{"formula": "largely disordered Cd3Pt–a-ZrO2 interface", "xc": "r2SCAN with HSE06 band edges", "remark": "a learned potential made the glass; doubtful", "hole barrier [eV]": 3.888}
{"formula": "largely disordered AlZr–a-Al2O3 interface, with 7 interfacial O atoms per nm²", "xc": "r2SCAN with HSE06 band edges", "remark": "a learned potential made the glass; doubtful", "hole barrier [eV]": 4.739}
{"formula": "Zr3Bi–a-HfO2 interface", "xc": "r2SCAN with HSE06 band edges", "remark": "a learned potential made the glass; doubtful", "hole barrier [eV]": 4.30}
{"formula": "orthorhombic Co2Si(001) on matlockite-type PbBrF(001)", "xc": "r2SCAN+rVV10 with HSE06 band edges", "remark": "this method failed a lab check: a barrier's change between two metals on one substrate", "hole barrier [eV]": 2.63}
{"formula": "Ta3Hf–a-ZrO2 interface", "xc": "r2SCAN with HSE06 band edges", "remark": "a learned potential made the glass; doubtful", "hole barrier [eV]": 4.037}
{"formula": "single-layer PbI2 supported on Ni(111)", "xc": "r2SCAN+rVV10 with HSE06 band edges", "remark": "this method failed a lab check: a barrier's change between two contacts, against spectra", "hole barrier [eV]": 2.774}
{"formula": "crystalline W3TaN4 on amorphous HfO2", "xc": "r2SCAN with HSE06 band edges", "remark": "a learned potential made the glass; doubtful", "hole barrier [eV]": 3.216}
{"formula": "largely disordered AgAl–a-HfO2 interface, with 7 interfacial O atoms per nm²", "xc": "r2SCAN with HSE06 band edges", "remark": "a learned potential made the glass; doubtful", "hole barrier [eV]": 4.144}
{"formula": "Pt3Ru on amorphous HfSiO4", "xc": "r2SCAN with HSE06 band edges", "remark": "a learned potential made the glass; doubtful", "hole barrier [eV]": 3.308}
{"formula": "a-La0.6Y0.4O0.91N0.39–GaN interface", "xc": "r2SCAN with hybrid band edges", "remark": "a learned potential made the glass", "hole barrier [eV]": -0.727}
{"formula": "C15 YRh2(100) on tetragonal K2MgH4(001)", "xc": "r2SCAN+rVV10 with HSE06 band edges", "remark": "this method failed a lab check: a barrier's change between two metals on one substrate", "hole barrier [eV]": 3.69}
{"formula": "MnZr on amorphous ZrO2", "xc": "r2SCAN with HSE06 band edges", "remark": "a learned potential made the glass; doubtful", "hole barrier [eV]": 4.216}
{"formula": "a-Si0.8Hf0.2O1.45N0.36–GaN interface", "xc": "r2SCAN with hybrid band edges", "remark": "a learned potential made the glass", "hole barrier [eV]": 0.272}
{"formula": "Os3Ta on amorphous HfO2", "xc": "r2SCAN with HSE06 band edges", "remark": "a learned potential made the glass; doubtful", "hole barrier [eV]": 3.742}
{"formula": "Fe3Hf–a-Al2O3 interface", "xc": "r2SCAN with HSE06 band edges", "remark": "a learned potential made the glass; doubtful", "hole barrier [eV]": 4.46}
{"formula": "Cd2SeTe(001) contacted by PtSn", "xc": "r2SCAN with HSE06 band edges", "remark": "this method failed its lab check", "hole barrier [eV]": 1.08}
{"formula": "Cd3Be on amorphous HfO2", "xc": "r2SCAN with HSE06 band edges", "remark": "a learned potential made the glass; doubtful", "hole barrier [eV]": 4.188}
{"formula": "IrNb on amorphous ZrO2", "xc": "r2SCAN with HSE06 band edges", "remark": "a learned potential made the glass; doubtful", "hole barrier [eV]": 3.70}
{"formula": "crystalline Ti3HfN4–a-HfO2 interface", "xc": "r2SCAN with HSE06 band edges", "remark": "a learned potential made the glass; doubtful", "hole barrier [eV]": 4.525}
{"formula": "a-Al2O3–4H-SiC interface", "xc": "r2SCAN with hybrid band edges", "remark": "a learned potential made the glass", "hole barrier [eV]": 3.41}
{"formula": "hexagonal Zr(10-10) on cubic CsPbF3(100)", "xc": "r2SCAN+rVV10 with HSE06 band edges", "remark": "this method failed a lab check: a barrier's change between two metals on one substrate", "hole barrier [eV]": 0.99}
{"formula": "crystalline Nb3Hf–a-ZrO2 interface", "xc": "r2SCAN with HSE06 band edges", "remark": "a learned potential made the glass; doubtful", "hole barrier [eV]": 4.208}
{"formula": "Au3Ba–a-HfO2 interface", "xc": "r2SCAN with HSE06 band edges", "remark": "a learned potential made the glass; doubtful", "hole barrier [eV]": 4.35}
{"formula": "crystalline Hf3WN4–a-Al2O3 interface, with 4.5 interfacial O atoms per nm²", "xc": "r2SCAN with HSE06 band edges", "remark": "a learned potential made the glass; doubtful", "hole barrier [eV]": 3.891}
{"formula": "crystalline Ta3HfN4–a-Al2O3 interface, with 4.5 interfacial O atoms per nm²", "xc": "r2SCAN with HSE06 band edges", "remark": "a learned potential made the glass; doubtful", "hole barrier [eV]": 3.656}
{"formula": "a-Ti0.7Nb0.3O2.15–4H-SiC interface", "xc": "r2SCAN with hybrid band edges", "remark": "a learned potential made the glass", "hole barrier [eV]": 2.26}
{"formula": "crystalline Ti3MoN4–a-HfO2 interface, with 4.5 interfacial O atoms per nm²", "xc": "r2SCAN with HSE06 band edges", "remark": "a learned potential made the glass; doubtful", "hole barrier [eV]": 2.991}
{"formula": "Cd3Si–a-ZrO2 interface", "xc": "r2SCAN with HSE06 band edges", "remark": "a learned potential made the glass; doubtful", "hole barrier [eV]": 3.953}
{"formula": "crystalline Hf–a-ZrO2 interface, with 2 interfacial O atoms per nm²", "xc": "r2SCAN with HSE06 band edges", "remark": "a learned potential made the glass; doubtful", "hole barrier [eV]": 4.289}
{"formula": "Ru3Pt on amorphous ZrO2", "xc": "r2SCAN with HSE06 band edges", "remark": "a learned potential made the glass; doubtful", "hole barrier [eV]": 3.266}
{"formula": "amorphous Si0.6La0.4O1.31N0.33 on 4H-SiC", "xc": "r2SCAN with hybrid band edges", "remark": "a learned potential made the glass", "hole barrier [eV]": 1.36}
{"formula": "amorphous Al2Ca2O5 on 4H-SiC", "xc": "r2SCAN with hybrid band edges", "remark": "a learned potential made the glass", "hole barrier [eV]": 2.179}